Computed values

With DFT-PBE, we obtain for tetragonal InAgSe$_{2}$ a unit-cell volume of 461.5 Å³ and a number of formula units Z of 4.